{"compound": "O₄TiV", "space_group": "I4₁md, #109", "system": "(110) facet, slab thickness = 11.4 Å", "method": "LDA+U", "net magnetic moment μ [Bohr magnetons per atom]": 0.17}
{"compound": "IrTa₂Ti", "space_group": "P4₂/mmc, #131", "method": "PET-OMat-S (machine-learned potential)", "lowest zone-center optical phonon frequency (negative if imaginary) [1/cm]": 87.99}